{"compound": "Pd3Te2", "space_group": "P21/m, No. 11", "method": "DFT (r2SCAN)", "density of states at the Fermi energy including spin-orbit interaction [per eV per atom]": 0.53}
{"compound": "LiF2H", "space_group": "R-3m, No. 166", "method": "HSE06@PBE", "theoretical min. direct gap [eV]": 10.56}